[r²SCAN+rVV10] alpha-Ga2O3 in R-3c: formation enthalpy = -2.14 eV atom⁻¹ [experiment: Ga2O3 (C2/m): formation enthalpy -1091 kJ/mol]
[GW (G₀W₀@PBE)] half-Heusler TiPtSn: calculated band-gap energy = 1.06 eV
[LDA] BiCuSeO (100) in P4/nmm, 5.8 Å film: γ_surf = 0.73 J/m^2
[r²SCAN] CeCo3Al6 in Cmcm: maximum atomic magnetic moment μ_max = 0.92 μ_B, spontaneous magnetization = 0.02 T, unsigned degree of spin polarisation at E_F = 15 %
[PBEsol] kotulskite (PdTe) in P63/mmc, at 3 GPa (remark: without LO-TO splitting): maximum zone-center phonon frequency (no LO-TO splitting) = 197 cm-1
[a learned potential] Hg7Sb2 in R-3: E(lowest other structure from search) − E(this crystal) after MLIP-only relaxation of both = -6 meV atom⁻¹
[r²SCAN] TlBiF6 in R-3: mean atomic volume = 16.6 Å3/atom
[HSE06] Ag3AsI6 in R3: calculated smallest valence-to-conduction band separation at the same k-point = 2.31 eV
[PBE+D3(BJ)] zinc blende ZnO, -2% uniaxial strain along [001]: total energy per atom referenced to zero strain = 0.902 meV atom⁻¹, uniaxial stress (+ tensile, − compressive) = -0.955 GPa
[r²SCAN+rVV10] Cs2NaTlF6 in Fm-3m: mean atomic volume = 17.7 Å3/atom
[r²SCAN+rVV10] RbInZrBr6 in R3: net magnetic moment μ = 0.00 Bohr magnetons per atom
[r²SCAN+D3(BJ)-ATM] SnS2, nanosheet: calculated band-gap energy = 1.97 eV
[optB88-vdW] Li7NdC2 in P4/mmm: mean atomic volume = 19.7 Å3/atom
[r²SCAN+rVV10] Tl9SbTe3S3 in P1: lowest zone-center optical phonon frequency = 23 cm-1, frequency of the highest optical mode at the Γ point (LO–TO splitting included) = 288 cm-1
[HSE06] RbMgAuSe2 in Cmme: calculated band-gap energy = 3.00 eV
[PBE] CaCu3Ru4O12 in Im-3: maximum atomic magnetic moment μ_max = 0.63 μ_B, spontaneous magnetization = 0.23 T, unsigned degree of spin polarisation at E_F = 12 %, min(E_non-FM) − E_FM = 7 meV per magnetic atom
[PBEsol] cristobalite-type BPO4 in I-4, at 4.5 GPa: minimum optical phonon frequency ω_min at the Γ point (imaginary modes negative) = 250.5 cm-1, average κ_L at 300 K = 57.39 W m⁻¹ K⁻¹, κ_L (⊥ c, 300 K) = 58.19 W m⁻¹ K⁻¹, average lattice thermal conductivity of the isotopically pure crystal at 300 K = 57.70 W m⁻¹ K⁻¹
[r²SCAN+rVV10] SiAs2S4 in P-421m: formation enthalpy = -0.35 eV atom⁻¹
[r²SCAN+rVV10] Pa2RhSb4 in P-4m2: theoretical density = 10.06 g cm⁻³, energy relative to competing phases = 13 meV atom⁻¹, cohesive energy E_c = 5.11 eV atom⁻¹, electronic density of states at the Fermi level N(E_F) = 0.40 per eV per atom
[HSEsol] K2AgPtCl6 in P21/c: formation enthalpy = -1.20 eV atom⁻¹
[PBE] ScAl(BO3)2 in R-3: mean atomic volume = 9.2 Å3/atom
[PBE] LiMnPO4 in I-4: formation enthalpy = -2.13 eV atom⁻¹
[PBE] RhO2 in P42/mnm, at 1.5 GPa: near-Fermi-level density of states (DOS, window half-width ≈ 0.2 eV) = 0.646 states/eV per atom
[r²SCAN+rVV10] V3Ru3Si2 in R32: formation enthalpy = -0.55 eV atom⁻¹